First-principles data

## Cr2Tl2TeS6 in No. 12
r2SCAN meta-GGA results
DOS-weighted average of E − E_VBM over occupied Te 5s states: -11.82 eV
number of electrons in occupied 5p states per Te atom: 2.9
number of electrons in occupied 3p states per S atom: 4.6
DOS-weighted average of E − E_VBM over occupied S 3p states: -3.48 eV

## OsCrTlO6(11-20) surface in No. 149, film 5.1 angstroms in thickness
DFT (PBEsol) results
magnetic moment per atom: 0.11 μB/atom

## InPd2BaSb in No. 129
r2SCAN+rVV10 results
450 nm reflectance: 40 %
550 nm reflectance: 56 %
633 nm reflectance: 63 %
650 nm reflectance: 64 %

## InSr2LiBr6 in No. 146
HSE06 hybrid DFT results
calculated VBM–CBM gap: 4.01 eV

## potassium tetrachloroplatinate in No. 123, chlorine vacancy diffusion, ion charge: -1, path: the easiest that leads in all three directions
r2SCAN+rVV10 on a learned potential's paths results
3D migration barrier: 2.14 eV

## Sc5P4S in No. 87
r2SCAN meta-GGA results
average Bader charge of Sc: 1.71 e
average Bader charge of P: -1.77 e
average Bader charge of S: -1.46 e

## graphite (carbon) in No. 194, at 600 kelvin
r2SCAN+rVV10 results
κph: 410 W m-1 K-1
κ_lat without phonon-isotope scattering: 420 W m-1 K-1
polycrystalline lattice thermal conductivity (100 nm grain size): 220 W m-1 K-1
lattice component of thermal diffusivity: 130 mm²/s
volumetric heat capacity at constant volume: 3.13 MJ/(m³ K)
heat-capacity-weighted anharmonic phonon linewidth as a percentage of frequency: 0.40

## MoNb2Sr3O9 in No. 164
r2SCAN+U results
stiffness coefficient c11: 283 GPa
stiffness coefficient c12: 112 GPa
stiffness coefficient c13: 134 GPa
stiffness coefficient c33: 267 GPa
stiffness coefficient c44: 111 GPa
stiffness coefficient c14: -31.4 GPa

## AuCuF5 in No. 15
r2SCAN+U+rVV10 results
energy above hull (E_hull): 64 meV atom⁻¹
density: 6.48 g cm⁻³
formation energy with SOC: -1.434 eV atom⁻¹

## Hg2MgSe2S in No. 36
r2SCAN+rVV10 results
stiffness coefficient c11: 74.5 GPa
stiffness coefficient c12: 47.9 GPa
stiffness coefficient c13: 39.4 GPa
stiffness coefficient c22: 74.4 GPa
stiffness coefficient c23: 40.1 GPa
stiffness coefficient c33: 88.1 GPa

## ordered Hf0.125Ti0.875N in No. 225
r2SCAN+DMFT at 600 K with no U on the anions results
DMFT optical spectral weight below 0.5 eV relative to band theory: 91 %
visible light transmittance of a 10 nm metal film (DMFT): 72 %
DMFT solar absorptance of a flat surface: 25.3 %
α_DMFT(λ = 5000 nm): 71.5 per μm
DMFT reflectance at 5000 nm: 97 %
paramagnetic gap from the DMFT optics calculation: 0.0 eV

## 4H-tin disulfide in No. 186, shear strain of +3.6% between the [0001] and [1-100] directions
HSE06+D3 results
lowest zone-center optical phonon frequency (negative if imaginary): 20.16 1/cm